When a substitutional Mg impurity at the Nd site (Mg$_\text{Nd}$) in neodymium oxychloride (space group P4/nmm) is calculated with r2SCAN with HSE06 band edges (remark: further charges may be stable), the zero phonon line (electron capture at charge 0) is 5.04 eV, the relaxation energy (electron capture at charge 0) is 1.14 eV, the mean phonon energy (electron capture at charge 0) is 47 meV, the lower bound on the Huang Rhys factor (electron capture at charge 0) is 24.0, the classical barrier to nonradiative capture (electron capture at charge 0) is 3.36 eV and the emission peak if radiative (electron capture at charge 0) is 3.91 eV.
When TiAl$_{5}$ (space group Cmmm) is calculated with r²SCAN, the field gradient Vzz (Ti) is -1.31 ×10²¹ V/m², the field gradient's asymmetry (Ti) is 0.08, the quadrupole coupling size (Ti) is 7.81 MHz and the highest NQR line (Ti) is 1.67 MHz.
When the (010) surface plane of VNbO$_{4}$ (space group Pbcn) (slab thickness = 5.7 Å) is calculated with r²SCAN, the net magnetic moment is 0.33 μB/atom.
When CsMn$_{2}$SbBr$_{2}$ (space group P$\bar{4}$m2) is calculated with r²SCAN, the density is 4.31 g/cm³, the energy above competing phases is 215 meV/atom and the cohesive energy is 2.94 eV/atom.
When F-43m GaP(100) on I-42d SiO2(001) is calculated with r2SCAN+rVV10, the shortest distance across is 1.69 Å and the interface dipole is -1.78 eV.
When Mn on Ta's site in CaAlTaO5 (space group C2/c) is calculated with r2SCAN with HSE06 band edges, the zero phonon line (hole capture at charge -2) is 3.85 eV, the relaxation energy (hole capture at charge -2) is 1.29 eV, the mean phonon energy (hole capture at charge -2) is 74 meV, the lower bound on the Huang Rhys factor (hole capture at charge -2) is 17.4, the classical barrier to nonradiative capture (hole capture at charge -2) is 1.26 eV and the emission peak if radiative (hole capture at charge -2) is 2.56 eV.
When In0.125Al0.875As/In0.375Al0.625P on GaAs(001) is calculated with HSE06 + spin-orbit coupling, the electron barrier from the first layer into the second is -0.117 eV, the hole barrier from the first layer into the second is 0.389 eV, the theoretical first layer's gap is 1.869 eV and the theoretical second layer's gap is 2.141 eV.
We ran r2SCAN with HSE06 band edges on a Cd vacancy (V$_\text{Cd}$) in Cu$_{2}$CdSiSe$_{2}$S$_{2}$ (space group C2) (defect formation energy minimized over growth conditions) (remark: further charges may be stable) and found that its formation energy with Fermi level in mid gap is 0.84 eV.